[r2SCAN+rVV10] SeSi (space group Pnma, orthorhombic), element: Se, face: (1 0 0): surface selenium vacancy formation energy = 1.90 eV
[DFT-r2SCAN] Al₃AuNb₂ (space group P6₃/mmc, hexagonal): ρλ along the worst axis = 51.0 ×10⁻¹⁶ Ω m²
[r2SCAN+DMFT at 600 K with a fixed double counting] Co₂Fe₁₁Rh₃ (space group Pm-3m, cubic), double counting: fixed, bands: r2scan, kelvin: 600: relative DMFT spectral weight of the magnetic ions at the poorer gap edge (taken as 0 for no gap or a gap set by a wide band) = 0.00 %, DMFT average long-lived local moment per Fe atom = 2.24 μB
[r2SCAN+rVV10 with HSE06 band edges] film of lithium tantalate (11-20) on magnesium sulfide (100): ΔEv (LiTaO₃ relative to MgS) = -3.04 eV, ΔEc (LiTaO₃ relative to MgS) = -1.63 eV
[DFT-r2SCAN] PuRu₂ (space group Fd-3m, cubic): imaginary part of the interband dielectric function at 0.5 eV = 93, imaginary part of the interband dielectric function at 0.75 eV = 77, imaginary part of the interband dielectric function at 1 eV = 60, imaginary part of the interband dielectric function at 1.25 eV = 54, imaginary part of the interband dielectric function at 1.5 eV = 52, imaginary part of the interband dielectric function at 2 eV = 34
[r2SCAN+rVV10] Ti₃AlN (100) deposited on thallium bismuth sulfide (0001), fit 2: shortest distance across the interface = 2.45 Å, interface dipole potential = 0.678 eV
[HSE06+D3(BJ)] Sn2PtS4Se2 (space group P3m1) (remark: doubtful: it includes the strain energy of another functional's geometry): enthalpy of formation = -0.51 eV per atom
[DFT-r2SCAN] CuCrHfS4 (space group Cm), at 300 K: cutoff frequency for 50% of the phonon heat transport in 100 nm grains = 47 1/cm, cutoff frequency for 90% of the phonon heat transport in 100 nm grains = 145 1/cm
[SCAN+rVV10] SnSTe (space group P3m1): enthalpy of formation = -0.18 eV per atom
[DFT-r2SCAN] zinc-blende SZn, diffusion of interstitial Mn, q=+2, unpaired electrons: 5: 3D migration energy barrier Em = 0.82 eV
[DFT-r2SCAN] AgAu₆Ga (space group Amm2, orthorhombic): occupation n_4d per Ag atom = 9.8, silver 4d band centre (filled states only, Fermi level at zero) = -4.71 eV, occupation n_5d per Au atom = 9.7, gold 5d band centre (filled states only, Fermi level at zero) = -4.44 eV, occupation n_4s per Ga atom = 1.5, gallium 4s band centre (filled states only, Fermi level at zero) = -6.27 eV
[DFT-r2SCAN] Nb₄Pd₂Ta₅ (space group C2/m, monoclinic): imaginary part of the interband dielectric function at 3 eV = 16, imaginary part of the interband dielectric function at 5 eV = 14